Calculated properties

| compound | symmetry | theory | remark | result |
|---|---|---|---|---|
| CaMgTi4O10 | Amm2 | HSE06 | - | volume of the conventional unit cell 445.1 Å³; number of atoms in the cell 32 |
| SnO2 | C2/c | PBE | - | volume of the unit cell 406.3 Å³; number of formula units Z 8 |
| Sc7Rh2Se2 | Imm2 | r2SCAN | - | cell volume 445.5 Å³; number of atoms in the cell 22; volume per atom 20.25 Å³ |
| LaScAl2O6 | Imm2 | PBE | - | conventional cell volume 210.6 Å³; number of atoms in the cell 20 |
| rock-salt ZnO | Fm-3m | PBEsol | - | unit cell volume (Z = 4) 77.67 Å³ |
| 2H-NbS2 | - | optB86b-vdW | - | conventional cell volume (Z = 2) 117.2 Å³; volume per atom 19.53 Å³ |
| MnCo4Ga3 | P4/mmm | PET-OMat-S (machine-learned potential) | - | volume of the conventional unit cell (Z = 1) 94.97 Å³ |
| GaHCl | I4/mmm | LDA | - | cell volume V 239.9 Å³; number of formula units Z 4 |
| SnPtS4 | P-3m1 | r²SCAN+rVV10 | - | conventional cell volume 125.6 Å³; number of atoms in the cell 6 |
| LiCa3Ni | P2_1/m | r2SCAN | - | cell volume V (Z = 2) 302.2 Å³ |
| Ga3PAs2 | I-4m2 | PBEsol | - | volume of the unit cell 261.6 Å³; number of atoms in the cell 12 |
| TiMoS2Te2 | P-6m2 | rev-vdW-DF2 | - | conventional cell volume 129.9 Å³; number of atoms in the cell 6 |
| Zn8Al15CrO32 | R-3m | r²SCANh | - | volume of the unit cell (hexagonal axes) 1579 Å³; number of atoms in the cell 168; volume per atom 9.400 Å³ |
| FeBiTe | P2_1/c | MS0 | - | cell volume (12 atoms) 255.0 Å³ |
| Be4ThN4 | I4_1/amd | r2SCAN | - | conventional cell volume 346.3 Å³; number of formula units Z 4; volume per atom 9.620 Å³ |
| MoCl5 | P-1 | r²SCAN+U+rVV10 | - | unit-cell volume (12 atoms) 298.8 Å³ |
| Rb3BP2 | C2/c | r2SCAN | - | cell volume V (Z = 4) 783.6 Å³ |
| HfTiTa2N4 | P2/m | PBEsol | - | volume of the conventional unit cell 83.42 Å³; number of atoms in the cell 8 |
| TaNbGe | Fmmm | HSE06 | - | conventional cell volume (Z = 8) 402.7 Å³ |
| C20H22N4O6S2 | P-1 | r²SCAN+rVV10 | - | cell volume V 529.2 Å³; number of atoms in the cell 54 |
| ZnGa2GeN4 | I-42m | r²SCAN+rVV10 | - | volume of the conventional unit cell 181.1 Å³; number of atoms in the cell 16 |
| TaNbBi2 | C2 | PBEsol | - | unit cell volume 545.3 Å³; number of formula units Z 6 |
| Mg3N2 | R-3c | r2SCAN | - | unit cell volume (hexagonal axes) 358.7 Å³; number of formula units Z 6; volume per atom 11.96 Å³ |
| Ta3Cr | Immm | HSE06 | - | unit cell volume (8 atoms) 131.8 Å³ |
| Co4SiGe | Imma | HSE06 | doubtful | unit cell volume 308.9 Å³; number of atoms in the cell 24 |
| YZrSn | Pnma | r2SCAN | - | cell volume V (Z = 4) 316.7 Å³ |
| W3Rh5 | Amm2 | MACE-MPA-0 (machine-learned potential) | - | volume of the unit cell (Z = 2) 234.2 Å³ |
| HfPtNiZn | I-4m2 | r2SCAN | - | unit cell volume 118.7 Å³; number of atoms in the cell 8; volume per atom 14.83 Å³ |
| AlBP2 | P-4m2 | LDA | - | unit cell volume (Z = 1) 61.66 Å³ |
| Li12Ca2La2Te3 | P4/nmm | r2SCAN | - | unit cell volume (38 atoms) 996.0 Å³ |
| PtAu2 | P-3m1 | EAM (force field) | - | unit cell volume (Z = 1) 52.90 Å³ |
| YHf2GaN | Cmcm | r2SCAN | - | unit cell volume (20 atoms) 355.6 Å³; volume per atom 17.78 Å³ |